According to LAK, Hg1 Na1 (R-3m, no. 166) (at 4 GPa) (remark: doubtful: it includes the strain energy of another functional's geometry) has a relative enthalpy ΔH vs. the Pmma polymorph of 84.46 meV atom⁻¹.